compound	space group	case	measured	functional	result
Ag$_4$O$_3$	No. 15	-	-	r2SCAN meta-GGA	energy above hull 17 meV/atom; cohesive energy 2.99 eV/atom; states at Fermi level 0.20 per eV per atom; unenhanced Sommerfeld coefficient 3.36 mJ/(mol K²); density 7.09 g/cm³
Hf$_4$Mn$_3$Ru	No. 123	-	-	r2SCAN meta-GGA	energy above hull 101 meV/atom; cohesive energy 5.40 eV/atom; states at Fermi level 0.61 per eV per atom; unenhanced Sommerfeld coefficient 11.44 mJ/(mol K²); density 12.37 g/cm³; formation energy with spin-orbit coupling -0.235 eV/atom
IrGe	No. 62	-	-	r2SCAN meta-GGA	specific heat at 300 K 0.184 J/(g K); electrons part of heat capacity 0.8 J/(mol K)
MgSrCu$_2$	No. 194	-	-	DFT (PBEsol)	lowest optical phonon at the zone centre (negative if imaginary) 40.32 cm⁻¹; mean linear thermal expansion coefficient at 300 K 18.88 10⁻⁶/K; mean Grüneisen parameter at 300 K 1.289; heat capacity at constant pressure at 300 K 98.72 J/(mol K); entropy at 298.15 K 160.08 J/(mol K)
Th$_2$Co	No. 12	-	-	r2SCAN meta-GGA	energy above hull 7 meV/atom; cohesive energy 5.67 eV/atom; states at Fermi level 0.89 per eV per atom; unenhanced Sommerfeld coefficient 6.33 mJ/(mol K²); density 11.81 g/cm³; formation energy with spin-orbit coupling -0.151 eV/atom
Co8C3N	C2/m	-	-	PBEsol+DMFT	electronic heat capacity coefficient γ 37.49 mJ/(mol K²)
MnPd$_2$Pt$_9$	No. 123	-	-	r2SCAN meta-GGA	energy above hull 0.0 meV/atom; cohesive energy 5.41 eV/atom; states at Fermi level 1.32 per eV per atom; unenhanced Sommerfeld coefficient 37.3 mJ/(mol K²); density 18.55 g/cm³; formation energy with spin-orbit coupling -0.192 eV/atom
Sc3Ni2Hg	P4/mmm	-	-	PBEsol+DMFT	electronic heat capacity coefficient γ 11.154 mJ/(mol K²)
V$_6$GaNi	No. 200	-	-	PBEsol+DMFT	electronic heat capacity coefficient γ 58.600 mJ/(mol K²)
LiMgZnF$_6$	No. 102	-	-	r2SCAN meta-GGA	energy above hull 43 meV/atom; cohesive energy 3.92 eV/atom; states at Fermi level 0.70 per eV per atom; unenhanced Sommerfeld coefficient 14.94 mJ/(mol K²); density 3.65 g/cm³
WMn$_4$Ir	No. 216	-	-	r2SCAN meta-GGA	energy above hull 294 meV/atom; cohesive energy 4.62 eV/atom; states at Fermi level 0.72 per eV per atom; unenhanced Sommerfeld coefficient 10.20 mJ/(mol K²); density 13.04 g/cm³; formation energy with spin-orbit coupling 0.053 eV/atom
ZrIr$_3$B$_4$	No. 176	-	-	r2SCAN meta-GGA	vibrational entropy (50 K) 12.8 J/(mol K); vibrational entropy (100 K) 50.4 J/(mol K); vibrational entropy (200 K) 120.8 J/(mol K); vibrational entropy (298 K) 178.4 J/(mol K); vibrational entropy (600 K) 300.0 J/(mol K); vibrational entropy (1000 K) 397.6 J/(mol K)
Sc$_2$Hf$_3$ZrN$_6$	No. 12	-	-	r2SCAN meta-GGA	energy above hull 13 meV/atom; cohesive energy 7.18 eV/atom; states at Fermi level 0.25 per eV per atom; unenhanced Sommerfeld coefficient 7.2 mJ/(mol K²); density 9.57 g/cm³; formation energy with spin-orbit coupling -2.049 eV/atom
Bi$_3$SiS$_6$	No. 36	-	-	r²SCAN+rVV10	energy above hull 99 meV/atom; cohesive energy 3.52 eV/atom; states at Fermi level 0.47 per eV per atom; unenhanced Sommerfeld coefficient 11.0 mJ/(mol K²); density 5.70 g/cm³; formation energy with spin-orbit coupling -0.386 eV/atom
Sc$_2$SiO$_5$	No. 15	-	-	a learned potential, harmonic, at constant volume, without any electrons' part, on a structure that the potential relaxed and DFT didn't	harmonic heat capacity at 298 K by a learned potential 134.4 J/(mol K)
TiMnAl$_2$	No. 123	-	-	r2SCAN meta-GGA	energy above hull 25 meV/atom; cohesive energy 4.15 eV/atom; states at Fermi level 0.66 per eV per atom; unenhanced Sommerfeld coefficient 6.20 mJ/(mol K²); density 4.36 g/cm³
V$_2$AlN	No. 166	(11$\bar{2}$0) slab, thickness t = 4.3 Å	-	PBEsol+DMFT	electronic heat capacity coefficient γ 13.180 mJ/(mol K²)
YCuIn	No. 189	-	-	r2SCAN meta-GGA	isochoric heat capacity (50 K) 30.0 J/(mol K); isochoric heat capacity (100 K) 57.0 J/(mol K); isochoric heat capacity (200 K) 69.6 J/(mol K); isochoric heat capacity (298 K) 72.3 J/(mol K); isochoric heat capacity (600 K) 74.1 J/(mol K); isochoric heat capacity (1000 K) 74.7 J/(mol K)
Ca$_2$MgGe$_2$	No. 127	-	-	r2SCAN meta-GGA	energy above hull 88 meV/atom; cohesive energy 3.34 eV/atom; states at Fermi level 0.40 per eV per atom; unenhanced Sommerfeld coefficient 4.70 mJ/(mol K²); density 3.45 g/cm³
Sr$_2$Ir$_2$Ga$_3$	No. 12	-	-	r2SCAN meta-GGA	energy above hull 24 meV/atom; cohesive energy 4.37 eV/atom; states at Fermi level 0.42 per eV per atom; unenhanced Sommerfeld coefficient 6.93 mJ/(mol K²); density 8.53 g/cm³; formation energy with spin-orbit coupling -0.593 eV/atom
In$_2$Se	No. 194	-	In2Se (phase not stated): density 6.17 g/cm³	r²SCAN+rVV10	energy above hull 74 meV/atom; cohesive energy 3.03 eV/atom; states at Fermi level 0.28 per eV per atom; unenhanced Sommerfeld coefficient 2.01 mJ/(mol K²); density 6.22 g/cm³
Y$_5$Ir$_4$Si$_{10}$	No. 127	-	-	a learned potential, harmonic, at constant volume, without any electrons' part, on a structure that the potential relaxed and DFT didn't	harmonic heat capacity at 298 K by a learned potential 424 J/(mol K)
perovskite-type SmRh$_3$B	-	-	-	r2SCAN meta-GGA	energy above hull 0.0 meV/atom; states at Fermi level 0.57 per eV per atom; unenhanced Sommerfeld coefficient 6.70 mJ/(mol K²); density 10.5 g/cm³; net moment without 4f moments 0.58 μB per formula unit
CoIrGe$_2$	No. 31	-	-	PBEsol+DMFT	electronic heat capacity coefficient γ 8.836 mJ/(mol K²)
NbPt$_2$Se$_3$	No. 11	-	-	r²SCAN+rVV10	energy above hull 216 meV/atom; cohesive energy 5.03 eV/atom; states at Fermi level 0.39 per eV per atom; unenhanced Sommerfeld coefficient 5.52 mJ/(mol K²); density 9.25 g/cm³; formation energy with spin-orbit coupling -0.494 eV/atom
Sc$_5$Ge$_2$As	No. 140	-	-	r2SCAN meta-GGA	energy above hull 102 meV/atom; cohesive energy 4.77 eV/atom; states at Fermi level 0.74 per eV per atom; unenhanced Sommerfeld coefficient 13.92 mJ/(mol K²); density 4.61 g/cm³
CaP$_2$N$_4$	No. 9	-	-	r2SCAN meta-GGA	vibrational entropy (50 K) 3.5 J/(mol K); vibrational entropy (100 K) 17.5 J/(mol K); vibrational entropy (200 K) 53.2 J/(mol K); vibrational entropy (298 K) 88.2 J/(mol K); vibrational entropy (600 K) 176.4 J/(mol K); vibrational entropy (1000 K) 256.2 J/(mol K)
IrRh$_2$Co$_3$Ni$_2$	No. 12	-	-	PBEsol+DMFT	electronic heat capacity coefficient γ 109.92 mJ/(mol K²)
Al$_2$Ge$_2$O$_7$	No. 15	-	-	harmonic phonons in HSE06 (as a correction to r²SCAN's)	vibrational entropy at 298 K by HSE06 166 J/(mol K); harmonic heat capacity at 298 K by HSE06 183 J/(mol K); ratio of the lowest phonon gap's upper edge to its lower (1 if there is no gap) by HSE06 1.09; highest phonon at Γ without the LO shift by HSE06 992 cm⁻¹; most imaginary phonon (negative, or 0 if there is none) by HSE06 0 cm⁻¹; lowest optical phonon at Γ (negative if imaginary) by HSE06 106 cm⁻¹
Cs$_2$Yb$_2$SbP	No. 99	-	-	r²SCAN+rVV10	energy above hull 93 meV/atom; cohesive energy 3.03 eV/atom; states at Fermi level 0.17 per eV per atom; unenhanced Sommerfeld coefficient 2.46 mJ/(mol K²); density 5.67 g/cm³; formation energy with spin-orbit coupling -0.943 eV/atom
PdAs$_2$O$_6$	No. 162	-	-	r2SCAN meta-GGA	vibrational entropy (50 K) 6.3 J/(mol K); vibrational entropy (100 K) 27.9 J/(mol K); vibrational entropy (200 K) 83.7 J/(mol K); vibrational entropy (298 K) 137.7 J/(mol K); vibrational entropy (600 K) 264.6 J/(mol K); vibrational entropy (1000 K) 371.7 J/(mol K)
ZrNb$_2$Al$_4$	No. 139	-	-	r2SCAN meta-GGA	energy above hull 22 meV/atom; cohesive energy 5.17 eV/atom; states at Fermi level 0.20 per eV per atom; unenhanced Sommerfeld coefficient 3.29 mJ/(mol K²); density 5.20 g/cm³